Sn2ZrS6 in R-3
functional: HSE06+D3(BJ)
computed electronic band gap: 1.25 eV